Experimentally, ZrN (Fm-3m) at ambient pressure has a heat capacity of 9.65 cal/(mol K) (298.15 K, low-temperature calorimetry) and a standard entropy of 9.29 cal/(mol K) (S(298.15 K) - S(0 K)). Experimentally, ZrN (cubic, Fm-3m) at ambient pressure has a linear thermal expansion coefficient of 7.2 10⁻⁶/K (293 to 1273 K). Within PET-OMAD-S (machine-learned potential), rock-salt ZrN (Fm-3m) (at 5 GPa) is found to have an average linear CTE at 300 K of 5.870 ×10⁻⁶ K⁻¹, a mode-averaged Grüneisen parameter at T = 300 K of 1.683, a heat capacity at 300 K under constant pressure of 39.12 J/(mol K) and a 298.15 K entropy of 37.44 J/(mol K). D022 Pd3Tl was studied in a learned potential, harmonic, at constant volume, on a structure that the potential relaxed and DFT didn't, where its harmonic heat capacity at 298 K by a learned potential equals 96.4 J/(mol K).